{"compound": "tetragonal LaYV2O8", "space_group": "I-4m2", "method": "r²SCAN", "hole polaron coupling constant α": 4.3, "Fröhlich α for electrons": 2.9}